* GaZn16Zr2 (space group R3m): r2SCAN energy above hull 31 meV/atom, cohesive energy 2.17 eV/atom, states at Fermi level 0.22 per eV per atom, unenhanced Sommerfeld coefficient 9.7 mJ/(mol K²), density 7.66 g/cm³
* Pd4Nb (space group I4/m): PBEsol+DMFT electronic heat capacity coefficient γ 7.550 mJ/(mol K²)